RaHfTeO6 [P-31c]; r²SCAN; electrons per atom (filled shells, Hf 5d): 1.7; band centre from the valence band top (filled shells, Hf 5d): -2.74 eV; electrons per atom (filled shells, Te 5s): 0.7; band centre from the valence band top (filled shells, Te 5s): -8.71 eV; electrons per atom (filled shells, Te 5p): 1.2; band centre from the valence band top (filled shells, Te 5p): -4.80 eV